Computed values

Formula; Space group; Case; Theory; Result
PdNi2Y3; P4/mmm; -; DFT (r2SCAN); "distance to the convex hull 55 meV per atom; cohesive energy Ec 4.80 eV per atom; DOS at the Fermi level 0.64 per eV per atom; Sommerfeld parameter γ from the bare DOS at EF 9.06 mJ/(mol K²); mass density 6.83 g/cm3"
Al2Ru3Ta; P4/mmm; (110) surface, t_film = 6.5 Å; PBEsol+DMFT; electronic specific-heat coefficient γ 18.102 mJ/(mol K²)
Rh3Zn2; P4/mmm; -; DFT (r2SCAN); "distance to the convex hull 51 meV per atom; cohesive energy Ec 4.15 eV per atom; DOS at the Fermi level 0.63 per eV per atom; Sommerfeld parameter γ from the bare DOS at EF 7.40 mJ/(mol K²); mass density 10.89 g/cm3"
Cu3TaTe3S; R3m; -; a learned potential, harmonic, on a structure that the potential relaxed and DFT didn't; "upper-to-lower edge frequency ratio of the lowest phonon band gap (machine-learning potential, 1 if no gap) 1.16; zero-point energy from a machine-learned potential 28.1 meV per atom; vibrational entropy at 298 K from a machine-learning potential 301.6 J/(mol K)"
Ni2FeMnB3; Pnma; -; r²SCAN, harmonic; "ratio of upper to lower edge energy of the lowest-energy phonon gap with the r2SCAN meta-GGA (taken as 1 if gapless) 1.2; zero-point energy (r2SCAN) 67.6 meV per atom; r²SCAN-calculated S_vib at 298 K 126.7 J/(mol K); harmonic ρc_v(298 K) from r2SCAN 3.68 MJ/(m³·K)"
rutile vanadium(IV) oxide (VO2); P4_2/mnm; -; PBEsol+DMFT; electronic specific-heat coefficient γ 21.414 mJ/(mol K²)
CeCr4Se8; R-3m; -; DFT (r2SCAN); "distance to the convex hull 44 meV per atom; cohesive energy Ec 3.97 eV per atom; DOS at the Fermi level 0.42 per eV per atom; Sommerfeld parameter γ from the bare DOS at EF 12.9 mJ/(mol K²); mass density 5.31 g/cm3"
Rh2Sm3; R-3; -; DFT (r2SCAN); "DOS at the Fermi level 0.60 per eV per atom; Sommerfeld parameter γ from the bare DOS at EF 7.10 mJ/(mol K²); mass density 8.94 g/cm3"
CrIrCo2; Cmcm; -; PBEsol+DMFT; electronic specific-heat coefficient γ 17.492 mJ/(mol K²)
Zr3FeB7; Cmcm; -; DFT (r2SCAN); "distance to the convex hull 74 meV per atom; cohesive energy Ec 6.76 eV per atom; DOS at the Fermi level 0.27 per eV per atom; Sommerfeld parameter γ from the bare DOS at EF 7.2 mJ/(mol K²); mass density 6.12 g/cm3"
V2EuK3O8; P2_1/m; -; DFT (r2SCAN); "entropy of lattice vibrations at 50 K 39 J/(mol K); entropy of lattice vibrations at 100 K 120 J/(mol K); entropy of lattice vibrations at 200 K 259 J/(mol K); entropy of lattice vibrations at 298 K 363 J/(mol K); entropy of lattice vibrations at 600 K 574 J/(mol K); entropy of lattice vibrations at 1000 K 743 J/(mol K)"
CuCo3Mo3; R3m; under an applied pressure of 16 GPa; PBEsol+DMFT; electronic specific-heat coefficient γ 27.027 mJ/(mol K²)
GaCoNb4; P4/mcc; -; DFT (r2SCAN); "distance to the convex hull 32 meV per atom; cohesive energy Ec 5.75 eV per atom; DOS at the Fermi level 0.85 per eV per atom; Sommerfeld parameter γ from the bare DOS at EF 12.06 mJ/(mol K²); mass density 8.48 g/cm3"
Al6ZnLa; P4/mmm; -; DFT (r2SCAN); "distance to the convex hull 76 meV per atom; cohesive energy Ec 3.59 eV per atom; DOS at the Fermi level 0.26 per eV per atom; Sommerfeld parameter γ from the bare DOS at EF 4.96 mJ/(mol K²); mass density 3.79 g/cm3"
PtNi7; P-6m2; -; PBEsol+DMFT; electronic specific-heat coefficient γ 137.92 mJ/(mol K²)
Ag2Pd3; R-3m; -; DFT (r2SCAN); "distance to the convex hull 37 meV per atom; cohesive energy Ec 3.63 eV per atom; DOS at the Fermi level 0.72 per eV per atom; Sommerfeld parameter γ from the bare DOS at EF 8.45 mJ/(mol K²); mass density 11.27 g/cm3"